First-principles data

RbPaV2O8 (P-3m1) / DFT-r2SCAN / energy separation between the two highest valence bands: 0.00 eV
Cu2ZnSiTe2S2 (Fmm2) / DFT-r2SCAN / energy separation between the two highest valence bands: 0.74 eV
KTl2VSe4 (I-42m) / r²SCAN+rVV10 / energy separation between the two highest valence bands: 0.17 eV
InAlTe2 (I-42d) / r²SCAN+rVV10 / energy separation between the two highest valence bands: 0.72 eV
RbClF6 (R-3) / DFT-r2SCAN / energy separation between the two highest valence bands: 1.46 eV
Sr2Ta2O7 (Cmcm) / DFT-r2SCAN / energy separation between the two highest valence bands: 0.04 eV
SrPt(PO4)2 (C2/m) / DFT-r2SCAN / energy separation between the two highest valence bands: 0.66 eV
CsCuMgS2 (Cmme) / r²SCAN+rVV10 / energy separation between the two highest valence bands: 0.31 eV
TiRuTe (F-43m) / DFT-r2SCAN / energy separation between the two highest valence bands: 0.00 eV
SrSb2B4O12 (C2/c) / DFT-r2SCAN / energy separation between the two highest valence bands: 0.00 eV
Rb2TlPaF8 (I-4m2) / DFT-r2SCAN / energy separation between the two highest valence bands: 1.22 eV
CsBiHgBr6 (P312) / r²SCAN+rVV10 / energy separation between the two highest valence bands: 0.00 eV
LiTl2AsBr6 (R-3) / r²SCAN+rVV10 / energy separation between the two highest valence bands: 0.10 eV
As2S5 (Fdd2) / r²SCAN+rVV10 / energy separation between the two highest valence bands: 0.00 eV
K2MoS4 (Pnma) / r²SCAN+rVV10 / energy separation between the two highest valence bands: 0.00 eV
Ag2Zr3OF12 (R-3m) / DFT-r2SCAN / energy separation between the two highest valence bands: 0.00 eV
Na3Y3PdO8 (R-3m) / DFT-r2SCAN / energy separation between the two highest valence bands: 0.01 eV
HgCdSe2 (I-42d) / r²SCAN+rVV10 / energy separation between the two highest valence bands: 0.00 eV
LiAgSnBr4 (Imma) / r²SCAN+rVV10 / energy separation between the two highest valence bands: 0.00 eV
C14H12BrClN2O4 (P21) / r²SCAN+rVV10 / energy separation between the two highest valence bands: 0.00 eV
C12H12HgI2N2 (P-1) / r²SCAN+rVV10 / energy separation between the two highest valence bands: 0.18 eV
LaNbO4 (P2/c) / DFT-r2SCAN / energy separation between the two highest valence bands: 0.21 eV
YGeF7 (P21) / DFT-r2SCAN / energy separation between the two highest valence bands: 0.00 eV
LiLa5Si4ON10 (P1) / DFT-r2SCAN / energy separation between the two highest valence bands: 0.03 eV